Simulation summary

We ran r2SCAN on Fr₂AgAlF₆ [Fm3̄m, No. 225] and found that its volume of the conventional unit cell is 684.4 Å³ and its number of formula units Z is 4.

We ran PBE on ScGaAlN₃ [P3m1, No. 156] and found that its volume of the conventional unit cell (6 atoms) is 59.62 Å³.

We ran HSEsol on AgGaSi2P4 [I-42m] and found that its volume of the conventional unit cell is 306.2 Å³ and its number of formula units Z is 2.

When bcc Fe [Im-3m] is calculated with PBE, the volume of the conventional unit cell (2 atoms) is 22.75 Å³.

We ran PBEsol on AgCu [P4/nmm] and found that its volume of the conventional unit cell (Z = 2) is 56.08 Å³.

We ran r2SCAN on Ag₂Au₅Al [Pbam, No. 55] and found that its volume of the conventional unit cell is 275.0 Å³, its number of formula units Z is 2 and its volume per atom is 17.19 Å³.

When ZrSn2S6 [P-31m] is calculated with rVV10, the volume of the conventional unit cell is 214.5 Å³ and the number of formula units Z is 1.

When MnSiP [Aea2] is calculated with r2SCAN, the volume of the conventional unit cell is 579.8 Å³ and the number of formula units Z is 16.

We ran MACE-MPA-0 (machine-learned potential) on WO3 [P1] (remark: doubtful) and found that its volume of the conventional unit cell (28 atoms) is 465.7 Å³.

When CaNi2Cu [R-3m] is calculated with r2SCAN, the volume of the conventional unit cell (hexagonal axes, Z = 9) is 523.4 Å³ and the volume per atom is 14.54 Å³.

We ran vdW-DF2 on SnSi₃O₈ [Cmmm, No. 65] and found that its volume of the conventional unit cell is 227.3 Å³, its number of formula units Z is 2 and its volume per atom is 9.469 Å³.

When B3 magnesium selenide is calculated with r2SCANh, the volume of the conventional unit cell (Z = 4) is 210.3 Å³.

When corundum-type titanium sesquioxide [R3̄c, No. 167] is calculated with MACE-MPA-0 (machine-learned potential), the volume of the conventional unit cell (hexagonal axes, 30 atoms) is 316.8 Å³.

When Cs₂SnH₆ [P3̄m1, No. 164] is calculated with MACE-MPA-0 (machine-learned potential), the volume of the conventional unit cell (9 atoms) is 177.0 Å³.

We ran HSE06 on Pb₂HfTiO₆ [Pmm2, No. 25] and found that its volume of the conventional unit cell (10 atoms) is 136.4 Å³.

We ran WC on ilmenite-type zinc metasilicate [R3̄, No. 148] and found that its volume of the conventional unit cell (hexagonal axes) is 271.1 Å³ and its number of formula units Z is 6.